- Ag1 Cl8 Cs1 Sb2 (P1̄): r²SCAN+rVV10 unit cell volume (12 atoms) 349.3 Å³, volume per atom 29.11 Å³
- Y₄RuCu₃ intermetallic (P4/mmm): r²SCAN+rVV10 conventional cell volume (8 atoms) 161.7 Å³
- barium strontium oxide BaSrO₂ (P6̄m2): HSEsol unit cell volume 72.00 Å³, number of formula units Z 1
- rubidium iron chloride RbFeCl₃ (C2/c): r²SCAN+U volume of the conventional unit cell (20 atoms) 526.2 Å³, volume per atom 26.31 Å³
- indium gallium yttrium nitride InGaY₄N₆ (Cm): DFT (PBEsol) unit-cell volume 373.9 Å³, number of atoms in the cell 24
- Mg6SSe3Te2 (P3m1): DFT (r2SCAN) cell volume V (Z = 1) 334.6 Å³
- As1 Cr1 F1 Mn1 (Pmmn): r²SCAN+rVV10 unit cell volume (56 atoms) 797.4 Å³, volume per atom 14.24 Å³
- Pb2CdSn3S6 (C2/m): DFT (PBEsol) unit cell volume 575.2 Å³, number of atoms in the cell 24
- Sc₂ZnIn intermetallic (P4/mmm): DFT (PBEsol) unit-cell volume 79.00 Å³, number of formula units Z 1
- Pb4GeSn3 (Amm2): DFT (PBEsol) unit cell volume (16 atoms) 581.8 Å³, volume per atom 36.36 Å³
- calcium vanadium oxide Ca₄V₂O₉ (P2₁/c): DFT (r2SCAN) cell volume 411.9 Å³, number of atoms in the cell 30, volume per atom 13.73 Å³
- cadmium sulfide CdS (P6₃/mmc): PBE+D3(BJ) cell volume 81.32 Å³, number of atoms in the cell 4
- zinc-blende GaAs (F-43m): RPBE cell volume V (Z = 4) 197.4 Å³
- cesium copper selenide Cs₂Cu₃Se₃ (Cm): r²SCAN+rVV10 volume of the conventional unit cell 459.5 Å³, number of atoms in the cell 16, volume per atom 28.72 Å³
- ordered GeS₁.₅Se₀.₅ (Cm): rVV10 unit cell volume (12 atoms) 322.6 Å³
- NiCuAl₂ intermetallic (P4/mmm): DFT (PBE) unit-cell volume (4 atoms) 50.77 Å³
- Cr1 O6 Se1 (P4mm): DFT (PBEsol) unit cell volume (Z = 1) 108.9 Å³, volume per atom 13.62 Å³
- MgTa₂Mn intermetallic (C2/m): DFT (r2SCAN) volume of the unit cell (Z = 12) 823.7 Å³, volume per atom 17.16 Å³
- titanium tantalum sulfide TiTaS₄ (Pmc2₁): rev-vdW-DF2 unit-cell volume (Z = 2) 232.8 Å³
- ScYPt2 (P4/mmm): r²SCAN+SOC cell volume (4 atoms) 77.27 Å³
- ZnBiF6 (R-3): PET-MAD-S 1.6 (machine-learned potential) (remark: doubtful: it relaxed to a cell whose proportions differ from the given one's by over 8%) cell volume (hexagonal axes, Z = 3) 349.6 Å³
- In1 O6 Sb1 Zn2 (R3): r²SCAN+rVV10 unit cell volume (hexagonal axes, Z = 3) 337.2 Å³
- Zr3Ru (P4/mmm): DFT (r2SCAN) unit cell volume 80.52 Å³, number of atoms in the cell 4
- Ni4AgIn (Cmmm): rev-vdW-DF2 cell volume V (12 atoms) 158.1 Å³
- LiAg₂ intermetallic (Fd3̄m): DFT (PBE) unit cell volume (24 atoms) 475.6 Å³, volume per atom 19.82 Å³
- barium magnesium oxide Ba₂MgO₃ (P3̄m1): DFT (r2SCAN) conventional cell volume (6 atoms) 101.2 Å³, volume per atom 16.87 Å³
- CoPt₂Ni intermetallic (P4/mmm): OFR2 volume of the conventional unit cell (Z = 1) 51.80 Å³
- O7 Ra2 Si2 Zn1 (P4̄2₁m): DFT (r2SCAN) cell volume V (24 atoms) 383.0 Å³, volume per atom 15.96 Å³
- platinum silicide PtSi (F4̄3m): DFT (r2SCAN) cell volume V (8 atoms) 156.4 Å³, volume per atom 19.55 Å³
- A15 Mo₃Ir: DFT (PBEsol) unit cell volume (8 atoms) 120.3 Å³
- Y₂Fe₂Al intermetallic (P4/mbm): DFT (r2SCAN) cell volume (10 atoms) 201.6 Å³
- Co2 Ge1 Si1 (P2₁): DFT-LDA volume of the conventional unit cell 88.05 Å³, number of formula units Z 2, volume per atom 11.01 Å³